DFT results

r2SCAN+U and HSE06 gives V3Si2O8 [Pc] (remark: signs depend on the cell's orientation) a piezoelectric strain coefficient (d11) of -5.5 pC/N, a piezoelectric strain coefficient (d12) of 2.4 pC/N, a piezoelectric strain coefficient (d13) of 3.4 pC/N, a piezoelectric strain coefficient (d15) of -7.6 pC/N, a piezoelectric strain coefficient (d24) of -2.7 pC/N and a piezoelectric strain coefficient (d26) of -2.1 pC/N.